Calculated properties

At the r2SCAN+rVV10 level, Rb$_2$Te (rubidium telluride) (space group P6$_3$/mmc, hexagonal) shows an elastic modulus c$_{11}$ of 32.0 GPa, an elastic modulus c$_{12}$ of 20.8 GPa, an elastic modulus c$_{13}$ of 5.4 GPa, an elastic modulus c$_{33}$ of 24.5 GPa and an elastic modulus c$_{44}$ of 8.9 GPa. According to DFT (r2SCAN), V6NiSi (space group Pm-3) has an elastic modulus c$_{11}$ of 366 GPa, an elastic modulus c$_{12}$ of 127 GPa and an elastic modulus c$_{44}$ of 89.8 GPa. At the DFT (r2SCAN) level, IrPTe (space group P2$_1$3, cubic) shows an elastic modulus c$_{11}$ of 364 GPa, an elastic modulus c$_{12}$ of 69.4 GPa and an elastic modulus c$_{44}$ of 95.2 GPa. At the r2SCAN+rVV10 level, CrPd$_2$Se$_6$ (space group C2/m, monoclinic) (remark: elastically unstable) shows an elastic modulus c$_{11}$ of 54.1 GPa, an elastic modulus c$_{12}$ of 42.5 GPa, an elastic modulus c$_{13}$ of 32.2 GPa, an elastic modulus c$_{22}$ of 108 GPa, an elastic modulus c$_{23}$ of 43.8 GPa and an elastic modulus c$_{33}$ of 94.2 GPa. According to DFT (r2SCAN), Al$_3$CaPd$_2$ (space group P6/mmm, hexagonal) has an elastic modulus c$_{11}$ of 171 GPa, an elastic modulus c$_{12}$ of 63.5 GPa, an elastic modulus c$_{13}$ of 71.6 GPa, an elastic modulus c$_{33}$ of 205 GPa and an elastic modulus c$_{44}$ of 59.6 GPa. At the DFT (r2SCAN) level, PS$_2$Sc$_3$ (space group P$\bar{3}$m1, trigonal) shows an elastic modulus c$_{11}$ of 185 GPa, an elastic modulus c$_{12}$ of 53.4 GPa, an elastic modulus c$_{13}$ of 69.9 GPa, an elastic modulus c$_{33}$ of 166 GPa, an elastic modulus c$_{44}$ of 83.6 GPa and an elastic modulus c$_{14}$ of 24.2 GPa. At the DFT (r2SCAN) level, TiO(SO4) (space group C2/c) shows an elastic modulus c$_{46}$ of -29.4 GPa. At the DFT (r2SCAN) level, RuV$_6$W (space group Amm2, orthorhombic) shows an elastic modulus c$_{11}$ of 287 GPa, an elastic modulus c$_{12}$ of 162 GPa, an elastic modulus c$_{13}$ of 217 GPa, an elastic modulus c$_{22}$ of 366 GPa, an elastic modulus c$_{23}$ of 161 GPa and an elastic modulus c$_{33}$ of 310 GPa. According to r2SCAN+U, CoLaNaO$_6$W (space group P2$_1$, monoclinic) has an elastic modulus c$_{11}$ of 227 GPa, an elastic modulus c$_{12}$ of 95.2 GPa, an elastic modulus c$_{13}$ of 108 GPa, an elastic modulus c$_{22}$ of 218 GPa, an elastic modulus c$_{23}$ of 98.6 GPa and an elastic modulus c$_{33}$ of 208 GPa. At the DFT (r2SCAN) level, Pt$_4$Y$_5$ (space group Pnma, orthorhombic) shows an elastic modulus c$_{44}$ of 26.3 GPa, an elastic modulus c$_{55}$ of 25.1 GPa and an elastic modulus c$_{66}$ of 16.3 GPa. According to DFT (r2SCAN), KH$_2$C$_{10}$O$_8$S$_4$ (space group P$\bar{1}$, triclinic) has an elastic modulus c$_{11}$ of 20.5 GPa, an elastic modulus c$_{12}$ of 14.8 GPa, an elastic modulus c$_{13}$ of 13.5 GPa, an elastic modulus c$_{22}$ of 25.9 GPa, an elastic modulus c$_{23}$ of 15.5 GPa and an elastic modulus c$_{33}$ of 24.5 GPa. According to r2SCAN+U, As$_2$FeO$_8$Sc (space group I$\bar{4}$m2, tetragonal) has an elastic modulus c$_{11}$ of 262 GPa, an elastic modulus c$_{12}$ of 71.0 GPa, an elastic modulus c$_{13}$ of 129 GPa, an elastic modulus c$_{33}$ of 364 GPa, an elastic modulus c$_{44}$ of 79.2 GPa and an elastic modulus c$_{66}$ of 40.2 GPa.